DFT results

crystal; space group; case; method; remark; result
Pt2PdMgO6; Cmmm, orthorhombic; n-type carriers; HSE06+SOC; -; "thermopower S with 1e+18 carriers/cm³ at 900 K -804 μV K⁻¹; thermopower S with 1e+19 carriers/cm³ at 900 K -606 μV K⁻¹; thermopower S with 1e+20 carriers/cm³ at 900 K -409 μV K⁻¹; thermopower S with 1e+21 carriers/cm³ at 900 K -220 μV K⁻¹"
Mo3KS3; P6_3/m, hexagonal; n-type carriers; HSE06+SOC; -; "thermopower S with 1e+18 carriers/cm³ at 900 K -2 μV K⁻¹; thermopower S with 1e+19 carriers/cm³ at 900 K -2 μV K⁻¹; thermopower S with 1e+20 carriers/cm³ at 900 K -2 μV K⁻¹"
Sr6Si2NF; Fm-3m, cubic; n-type carriers; HSE06+SOC; -; "thermopower S with 1e+18 carriers/cm³ at 900 K 8 μV K⁻¹; thermopower S with 1e+19 carriers/cm³ at 900 K -233 μV K⁻¹; thermopower S with 1e+20 carriers/cm³ at 900 K -146 μV K⁻¹"
CuBa2O2F; R-3m, rhombohedral; holes; HSE06+SOC; The holes are so heavy that they may hop rather than move in bands, which the calculation assumes; "thermopower S with 1e+18 carriers/cm³ at 900 K 899 μV K⁻¹; thermopower S with 1e+19 carriers/cm³ at 900 K 700 μV K⁻¹; thermopower S with 1e+20 carriers/cm³ at 900 K 502 μV K⁻¹; thermopower S with 1e+21 carriers/cm³ at 900 K 302 μV K⁻¹"
ZnCdTeSe; R3m, rhombohedral; n-type carriers; HSE06+SOC; -; "thermopower S with 1e+18 carriers/cm³ at 900 K -374 μV K⁻¹; thermopower S with 1e+19 carriers/cm³ at 900 K -189 μV K⁻¹; thermopower S with 1e+20 carriers/cm³ at 900 K -65 μV K⁻¹"
Ag2SiTe3; Cmc2_1, orthorhombic; n-type carriers; r²SCAN+SOC; The undoped crystal's own electrons and holes change the coefficient by 10 μV/K or more up to 10¹⁹ per cm³ at 900 K, and the second set's often at heavier doping and lower temperature too. Those values hang on the gap, and on giving electrons and holes the same relaxation time. r2SCAN usually makes a gap too narrow. HSE06 gives these bands a gap of 1.12 eV; "thermopower S with 1e+18 carriers/cm³ at 900 K -190 μV K⁻¹; thermopower S with 1e+19 carriers/cm³ at 900 K -464 μV K⁻¹; thermopower S with 1e+20 carriers/cm³ at 900 K -294 μV K⁻¹; thermopower S with 1e+21 carriers/cm³ at 900 K -122 μV K⁻¹"
ZnMgO2; Pna2_1, orthorhombic; n-type carriers; r²SCAN+SOC; -; "thermopower S with 1e+18 carriers/cm³ at 900 K -489 μV K⁻¹; thermopower S with 1e+19 carriers/cm³ at 900 K -294 μV K⁻¹; thermopower S with 1e+20 carriers/cm³ at 900 K -122 μV K⁻¹"
InCu4Y; F-43m, cubic; n-type carriers; HSE06+SOC; -; "thermopower S with 1e+18 carriers/cm³ at 900 K 18 μV K⁻¹; thermopower S with 1e+19 carriers/cm³ at 900 K 12 μV K⁻¹; thermopower S with 1e+20 carriers/cm³ at 900 K -40 μV K⁻¹"
GeSi2O6; C2/c, monoclinic; holes; r²SCAN+SOC; -; "thermopower S with 1e+18 carriers/cm³ at 900 K 803 μV K⁻¹; thermopower S with 1e+19 carriers/cm³ at 900 K 605 μV K⁻¹; thermopower S with 1e+20 carriers/cm³ at 900 K 407 μV K⁻¹; thermopower S with 1e+21 carriers/cm³ at 900 K 215 μV K⁻¹"
potassium beryllium phosphate; Pna2_1, orthorhombic; holes; r²SCAN+SOC; -; "thermopower S with 1e+18 carriers/cm³ at 900 K 807 μV K⁻¹; thermopower S with 1e+19 carriers/cm³ at 900 K 608 μV K⁻¹; thermopower S with 1e+20 carriers/cm³ at 900 K 410 μV K⁻¹; thermopower S with 1e+21 carriers/cm³ at 900 K 216 μV K⁻¹"
CaBi4S7; Cm; electrons; r²SCAN+SOC; The undoped crystal's own electrons and holes change the coefficient by 10 μV/K or more up to 10¹⁸ per cm³ at 900 K, and the second set's often at heavier doping and lower temperature too. Those values hang on the gap, and on giving electrons and holes the same relaxation time. r2SCAN usually makes a gap too narrow. HSE06 gives these bands a gap of 1.00 eV; "thermopower S with 1e+18 carriers/cm³ at 900 K -376 μV K⁻¹; thermopower S with 1e+19 carriers/cm³ at 900 K -328 μV K⁻¹; thermopower S with 1e+20 carriers/cm³ at 900 K -146 μV K⁻¹; thermopower S with 1e+21 carriers/cm³ at 900 K -51 μV K⁻¹"
Sc2Sr2O5; P4/mmm, tetragonal; holes; r²SCAN+SOC; -; "thermopower S with 1e+18 carriers/cm³ at 900 K 715 μV K⁻¹; thermopower S with 1e+19 carriers/cm³ at 900 K 517 μV K⁻¹; thermopower S with 1e+20 carriers/cm³ at 900 K 321 μV K⁻¹; thermopower S with 1e+21 carriers/cm³ at 900 K 150 μV K⁻¹"